DFT results

- BaAg2Pd [Cmcm], (100) in-plane biaxial strain of -0.8%: r²SCAN longest distance from Pd to its first shell of neighbours 3.326 Å, strain normal to the (100) plane 0.602 %
- CrPd2 [P2_1/m], (001) in-plane biaxial strain of -2.4%: GGA-PBEsol longest distance from Pd to its first shell of neighbours 2.771 Å, strain normal to the (001) plane 2.830 %